Simulation summary

Rh2Sb [Fm-3m] (spin-orbit: if heavy) was studied in the bands' velocities (r2SCAN, with PBEsol's spin-orbit correction), where its Drude plasma frequency calculated with r2SCAN equals 5.77 eV.
Mg2Au [I4/mcm] was studied in the bands' velocities (r2SCAN, with PBEsol's spin-orbit correction), where its Drude plasma frequency calculated with r2SCAN equals 6.58 eV.